First-principles data

formula	space group	case	functional	result	experiment
BaFeRhO6	P312	at 600 K	r2SCAN+U	lattice component of thermal conductivity (κl) 2.9 W/mK; lattice thermal conductivity without isotope scattering 2.9 W/mK; lattice thermal conductivity at a crystallite size of 100 nm 2.5 W/mK; lattice thermal diffusivity αL 1.1 mm²/s; isochoric volumetric heat capacity 2.72 MJ/(m³ K); specific-heat-weighted anharmonic phonon linewidth in percent of frequency 3.5	-
ilmenite lithium metaniobate	-	at 300 kelvin	r2SCAN	κph ∥ a 3.2 W/mK; phonon thermal conductivity along b 3.2 W/mK; lattice thermal conductivity κl in the c direction 2.4 W/mK	LiNbO3 (R3c): thermal conductivity = 4.5 W/(m K) (single crystal, in the basal plane, 300 K), thermal conductivity = 4.4 W/(m K) (single crystal, along c, 300 K)
AgPdRhO4	Imma	at 300 K	r2SCAN	lattice component of thermal conductivity (κl) 6.5 W/mK; lattice thermal conductivity without isotope scattering 6.6 W/mK; lattice thermal conductivity at a crystallite size of 100 nm 4.9 W/mK; lattice thermal diffusivity αL 2.5 mm²/s; isochoric volumetric heat capacity 2.58 MJ/(m³ K); specific-heat-weighted anharmonic phonon linewidth in percent of frequency 1.4	-
defect chalcopyrite manganese selenogallate	-	at 600 kelvin	r2SCAN	lattice component of thermal conductivity (κl) 3.0 W/mK; lattice thermal conductivity without isotope scattering 3.1 W/mK; lattice thermal conductivity at a crystallite size of 100 nm 2.0 W/mK; lattice thermal diffusivity αL 1.9 mm²/s; isochoric volumetric heat capacity 1.62 MJ/(m³ K); specific-heat-weighted anharmonic phonon linewidth in percent of frequency 2.1	-
Li1 N3 Si2	Cmc2₁	at 600 kelvin	r2SCAN	κph ∥ a 21 W/mK; phonon thermal conductivity along b 28 W/mK; lattice thermal conductivity κl in the c direction 28 W/mK	-
TeO2	C2/c	at 600 K	r2SCAN+rVV10	κph ∥ a 2.5 W/mK; phonon thermal conductivity along b 1.3 W/mK; lattice thermal conductivity κl in the c direction 5.4 W/mK	-
KMgH3	Pm-3m	at 300 K	r2SCAN	lattice component of thermal conductivity (κl) 13 W/mK; lattice thermal conductivity without isotope scattering 15 W/mK; lattice thermal conductivity at a crystallite size of 100 nm 7.9 W/mK; lattice thermal diffusivity αL 7.3 mm²/s; isochoric volumetric heat capacity 1.83 MJ/(m³ K); specific-heat-weighted anharmonic phonon linewidth in percent of frequency 2.3	-
Sr2Cu(PO4)2	C2/m	at 600 K	r2SCAN	κph ∥ a 1.6 W/mK; phonon thermal conductivity along b 1.9 W/mK; lattice thermal conductivity κl in the c direction 1.3 W/mK	-
Ga1 In1 O7 Zn4	P6₃/mmc	at 600 kelvin	r2SCAN	κph ∥ a 12 W/mK; phonon thermal conductivity along b 12 W/mK; lattice thermal conductivity κl in the c direction 6.2 W/mK	-
B1 C1 Cl2 N1 Sr3	Pnma	at 300 kelvin	r2SCAN	lattice component of thermal conductivity (κl) 1.6 W/mK; lattice thermal conductivity without isotope scattering 1.7 W/mK; lattice thermal conductivity at a crystallite size of 100 nm 1.5 W/mK; lattice thermal diffusivity αL 1.0 mm²/s; isochoric volumetric heat capacity 1.59 MJ/(m³ K); specific-heat-weighted anharmonic phonon linewidth in percent of frequency 2.7	-